Calculated properties

[DFT-r2SCAN] Co3Nb2Rh3 (Pmmm): Nb atomic magnetic moment μ(Nb) = -0.32 Bohr magnetons
[r2SCAN+rVV10] BaLiPuS3 (P2_1/m): Pu atomic magnetic moment μ(Pu) = 4.71 Bohr magnetons